First-principles data

ThNI (No. 166) by vdW-DF-cx -> unit cell volume (hexagonal axes, 18 atoms) 465.1 Å³, volume per atom 25.84 Å³
PdPtSe4 (No. 14) by rVV10 -> unit cell volume (Z = 2) 280.4 Å³
Mo3Te2Se2S2 (No. 156) by r²SCAN+rVV10 -> unit cell volume 197.0 Å³, number of formula units Z 1
scheelite-type ReRbO4 by r²SCAN+rVV10 -> volume of the unit cell 433.2 Å³, number of atoms in the cell 24
Al4Si2C5 (No. 15) by r2SCAN meta-GGA -> volume of the conventional unit cell (88 atoms) 968.0 Å³, volume per atom 11.00 Å³
Ga3Zn2Ge5 (No. 111) by r2SCAN meta-GGA -> cell volume V (Z = 1) 208.0 Å³, volume per atom 20.80 Å³
AgPdFe2 (No. 123) by r2SCAN meta-GGA -> volume of the conventional unit cell (Z = 3) 169.2 Å³, volume per atom 14.10 Å³
NbNO (No. 109) by SevenNet-l3i5 (machine-learned potential) -> cell volume V 163.6 Å³, number of atoms in the cell 12